Within DFT-r2SCAN, TlBe2(BO3)F2 (space group R32, rhombohedral) is found to have an εs of 10.
double perovskite Ba2MgWO6 was studied in DFT-r2SCAN, where its εs equals 21. As measured, Ba2MgWO6 (Fm-3m) has a static permittivity of 20 (perovskite, ceramic, microwave frequency).
Within r²SCAN+U, with HSE06's ε∞, Ba2Co2AlF11 (space group P32, trigonal) is found to have an εs of 12.
MgInGaSe4 (space group I-4, tetragonal) was studied in r²SCAN and r²SCAN+rVV10, where its εs equals 9.
c-BN (+2% strain along [001], no Poisson relaxation) was studied in DFT-PBEsol, where its εs equals 7. Experiment gives unstrained BN (zincblende, F-43m) a static permittivity of 7.1.
Ca4N2Se (space group Cmcm) was studied in DFT-r2SCAN, where its εs equals 23.
Within DFT-r2SCAN, Ba2ZnN2 (space group I4/mmm, tetragonal) is found to have an εs of 29.